First-principles data

Compound  Space group  Functional  Result
Sc3Rh2Al  P4/mmm  r²SCAN  cell volume V (Z = 1) 104.9 Å³; volume per atom 17.48 Å³
Sn6Ge7C3  Pm  r²SCAN  unit cell volume 388.5 Å³; number of atoms in the cell 16
Rh2NiGe  Fmmm  r²SCAN  cell volume V 415.7 Å³; number of atoms in the cell 32
CsLu2O3(OH)  I4mm  r2SCAN+rVV10  conventional cell volume 275.0 Å³; number of formula units Z 2